r²SCAN predicts that a (111) slab of cubic Ba14LiNa14N6 (Fm-3m, No. 225) (outermost layer Na (out of 3 Na), subsurface 3 Na and Ba) has an E_vac − EF of 2.51 eV.